DFT results

Formula & Symmetry & Functional & Remark & Total spin moment per formula unit [μB] \\
\hline
KNaNpBr$_{6}$ & No. 163 & r2SCAN+rVV10 & - & 3.00 \\
PdRu2O4 & P2/m & r²SCAN & - & 0.13 \\
NaZrTcH6 & F-43m & DFT-LDA & - & 0.00 \\
CoCuAl$_{2}$ & No. 123 & GGA-PBE & - & 0.46 \\
Ni2Zr3S6 & R3 & r²SCAN & - & 0.00 \\
InGaTe$_{5}$ & No. 82 & r²SCAN & - & 0.00 \\
IrNi$_{5}$ & No. 189 & HSE & - & 4.80 \\
ZrMnFeSi2 & I-4m2 & r²SCAN & - & 4.84 \\
Bi$_{3}$AsTe$_{3}$ & No. 11 & r2SCAN+rVV10 & - & 0.00 \\
RbTaF6 & P6322 & GGA-PBE & - & 0.00 \\
Ba3V2O8 & R-3m & r2SCANh & - & 0.00 \\
TiMoSn & No. 63 & r²SCAN & - & 0.1 \\
K$_{2}$AgCuCl$_{6}$ & No. 12 & r2SCAN+U+rVV10 & - & 0.00 \\
KVO$_{3}$ & No. 57 & r²SCAN & - & 0.00 \\
KCo$_{2}$Mg$_{9}$ & No. 191 & DFT-LDA & - & 0.00 \\
CrVF6 & R-3 & DFT-LDA & - & 5.00 \\
Cr2Ga2SeS5 & Cm & HSE & another spin order may be lower & 6.0 \\
ScTa3 & P63/mmc & r²SCAN & - & 0.00 \\
KMn$_{4}$AsS$_{3}$ & No. 107 & r²SCAN & - & 0.00 \\
CrNbVO6 & P42nm & PBE+U & - & 4.00 \\
Cs$_{2}$CaHgBr$_{6}$ & No. 225 & r2SCAN+rVV10 & - & 0.00 \\
thiospinel MnCr$_{2}$S$_{4}$ & - & r2SCAN0 & - & 11.00 \\
Pd$_{5}$InP & No. 123 & r²SCAN & - & 0.00 \\
NiGaO$_{3}$ & No. 2 & r2SCAN+U & - & 0.00 \\
ZnCr$_{2}$O$_{4}$ & No. 227 & r2SCAN+rVV10 & in its own antiferromagnetic order & 0.00 \\
CoNbN$_{2}$ & No. 186 & r²SCAN & - & 0.00 \\
TiSi$_{2}$N$_{4}$ & No. 194 & HSE & - & 0.00 \\
Ag$_{2}$RuBr$_{6}$ & No. 148 & rVV10 & - & 1.96 \\
MnCoSi & No. 62 & GGA-PBEsol & - & 3.21 \\
Ti$_{4}$CrN$_{5}$ & No. 71 & rSCAN & another spin order may be lower & 2.30 \\
CaCoTc$_{2}$O$_{6}$ & No. 146 & r2SCAN+U & - & 0.00 \\
perovskite NdCrO$_{3}$ & - & HSE & 4f moments left out & 0.00 \\